Computed values

compound, symmetry, system, functional, remark, result
Mg3ZnGa3, C2/m, -, r2SCAN, -, B0 59 GPa
KLiTiN2, C2/m, -, r2SCAN, -, NN Ti–N separation 1.92 Å; NN Li–N separation 1.97 Å; NN K–N separation 2.79 Å
"type-B CoSi2 contact on Si(111), CoSi2(111)∥Si(111), with C dopant atoms on interfacial Si sites", -, impurity sheet density 0.65×10¹⁴ cm⁻², r2SCAN, another sort of site lies lower; a nearly equal site gives another shift; an idealized interface; this method failed its lab check, change in n-type Schottky barrier height (doped − undoped) -0.01 eV
Ag2SbSe3, Cmc21, -, r²SCAN+rVV10, -, average Ag Bader charge 0.34 e; average Sb Bader charge 0.96 e; average Se Bader charge -0.55 e
C12H14O16Zn3, P-1, n-type carriers, HSE06 + spin-orbit coupling, "The electrons are so heavy that they may hop rather than move in bands, which the calculation assumes", thermoelectric power at 600 K and a carrier density of 1e+18 cm⁻³ -771 μV/K; thermoelectric power at 600 K and a carrier density of 1e+19 cm⁻³ -572 μV/K; thermoelectric power at 600 K and a carrier density of 1e+20 cm⁻³ -373 μV/K; thermoelectric power at 600 K and a carrier density of 1e+21 cm⁻³ -172 μV/K
KAgTeF6, P3, -, r²SCAN shifted to the HSE06 gap, -, refractive index in the long-wavelength limit 1.62; electronic contribution to the dielectric constant 2.63; refractive index at a wavelength of 589 nm 1.64; zero-frequency electronic birefringence Δn(0) 0.076; refractive-index anisotropy at 589 nm 0.084; Abbe number 43
Sr2SeH2, I4/mmm, sheared by +4.5% between the [110] and [001] axes, r2SCAN, -, strain energy 2.254 meV/atom; shear stress 0.807 GPa
KLi6WO6, R-3m, -, r²SCAN+U, -, effective density of states in the valence band at 300 K 1.6e+21 per cm³; E(VB) − E(VB−1) in the spin channel of the valence-band maximum 2.27 eV; absolute energy difference between the majority- and minority-spin VBMs 2.28 eV
PtGe2, Pnnm, -, r2SCAN, -, Im ε_inter at ħω = 0.5 eV 32; Im ε_inter at ħω = 0.75 eV 27; Im ε_inter at ħω = 1 eV 28; Im ε_inter at ħω = 1.25 eV 15; Im ε_inter at ħω = 1.5 eV 11; Im ε_inter at ħω = 2 eV 12
LaNi3, R-3m, -, r2SCAN, -, Im ε_inter at ħω = 0.5 eV 72; Im ε_inter at ħω = 0.75 eV 50; Im ε_inter at ħω = 1 eV 53; Im ε_inter at ħω = 1.25 eV 40; Im ε_inter at ħω = 1.5 eV 33; Im ε_inter at ħω = 2 eV 26
CuInSn, C2/m, -, r2SCAN, -, shortest Cu–Cu distance 2.54 Å; NN Cu–Sn separation 2.65 Å; NN Cu–In separation 2.75 Å
LuBi(BO3)2, R-3, N dopant on an O site, r²SCAN with HSE06 band edges, further charges may be stable, emission FWHM at 300 K for electron capture in charge state 0 0.72 eV
AgCd2AlTe4(101) slab, I-42m, slab: large, r2SCAN, -, ΔE_ads(CO) at the r²SCAN level -0.32 eV
Cs3Hg2SnBr9, P-3m1, -, r²SCAN+rVV10, -, ΔEf -1.2 eV/atom
Al2GeO5, Cmcm, -, r2SCAN, -, 2p orbital population per O atom (occupied states) 5.1; DOS-weighted average of E − E_VBM over occupied O 2p states -2.50 eV
In3GaAl2P6, C222, -, evGW@r²SCAN, -, calculated minimum direct energy gap 2.438 eV